DFT results

1. NiAs-type PtSb [P63/mmc]: r2SCAN+SOC unit-cell volume (Z = 2) 83.41 Å³
2. GdBaTe2 [P63/mmc]: r²SCAN unit-cell volume 288.7 Å³, number of formula units Z 2
3. Ir5Cr [P-62m]: PBEsol unit-cell volume 81.64 Å³, number of formula units Z 1
4. Pt3Co8 [C2/m]: PBEsol unit-cell volume 260.5 Å³, number of atoms in the cell 22
5. BaGaGeF [P4/nmm]: PET-MAD-S 1.6 (machine-learned potential) unit-cell volume 178.1 Å³, number of atoms in the cell 8, volume per atom 22.26 Å³
6. GaHf4GeC2 [P-6m2]: LDA unit-cell volume (Z = 1) 123.0 Å³, volume per atom 15.38 Å³
7. SiGa [F-43m]: PET-OMAD-S (machine-learned potential) unit-cell volume (8 atoms) 173.4 Å³, volume per atom 21.67 Å³
8. SnCdTlKTe4 [I222]: r²SCAN unit-cell volume 550.2 Å³, number of formula units Z 2, volume per atom 34.39 Å³
9. AlRu3Co4 [Cm]: MACE-MPA-0 (machine-learned potential) unit-cell volume 197.9 Å³, number of atoms in the cell 16
10. CaCu5-type Ni5La: CHGNet 0.3.0 (machine-learned potential) unit-cell volume 85.19 Å³, number of atoms in the cell 6
11. In4GaTe5 [Cm]: r2SCAN+rVV10 unit-cell volume 1388 Å³, number of formula units Z 4
12. InTe3 [Im-3m]: r2SCAN+rVV10 unit-cell volume (8 atoms) 247.0 Å³
13. Zn5S2Se2Te [R3m]: vdW-DF-C09 unit-cell volume (hexagonal axes, 30 atoms) 683.7 Å³
14. BiSb3Sn4O14 [R-3m]: SevenNet-0 (machine-learned potential) unit-cell volume (hexagonal axes) 905.8 Å³, number of atoms in the cell 66, volume per atom 13.72 Å³
15. Sc6MgTe8 [Fm-3m]: r2SCAN+rVV10 unit-cell volume 1598 Å³, number of formula units Z 4, volume per atom 26.64 Å³
16. As2PTe3 [Cm]: rVV10 unit-cell volume 1337 Å³, number of atoms in the cell 48
17. LiPF6 [R-3]: PET-OMat-S (machine-learned potential) unit-cell volume (hexagonal axes) 281.1 Å³, number of atoms in the cell 24
18. Sr2AgTl [P21/m]: HSE06 unit-cell volume 281.8 Å³, number of formula units Z 2, volume per atom 35.23 Å³
19. Pd7Pt6Cu19 [Fm-3m]: r²SCAN unit-cell volume 1667 Å³, number of atoms in the cell 128
20. CdSe [P63/mmc]: PBEsol unit-cell volume (Z = 2) 91.04 Å³
21. NiRhSc2 [P4/mmm]: PET-OMat-S (machine-learned potential) unit-cell volume (Z = 1) 65.61 Å³
22. 2H-GaAs: r²SCAN unit-cell volume (Z = 2) 91.00 Å³
23. Zn5S3SeTe [Imm2]: PBEsol unit-cell volume 429.2 Å³, number of formula units Z 2
24. NiPt4Ga3 [Pbam]: PBE unit-cell volume 235.7 Å³, number of formula units Z 2, volume per atom 14.73 Å³
25. AlBN2 [P3m1]: WC unit-cell volume (8 atoms) 65.60 Å³
26. Mn4TiSc [P4/mmm]: PBEsol unit-cell volume 76.97 Å³, number of formula units Z 1
27. ZnCo8Fe14Zr6 [F-43m]: r²SCAN unit-cell volume (Z = 4) 1600 Å³, volume per atom 13.79 Å³
28. ULi2O4 [Cmce]: r²SCAN unit-cell volume (28 atoms) 333.5 Å³, volume per atom 11.91 Å³
29. CuSrAs [P63/mmc]: r2SCAN+rVV10 unit-cell volume (6 atoms) 132.6 Å³
30. Ru2VNb [P4/mmm]: PBEsol unit-cell volume 57.25 Å³, number of atoms in the cell 4
31. Ba4Te3 [R-3m]: r2SCAN+rVV10 unit-cell volume (hexagonal axes) 1018 Å³, number of formula units Z 3
32. Sc3GaN4 [Pm]: PBE unit-cell volume 104.7 Å³, number of atoms in the cell 8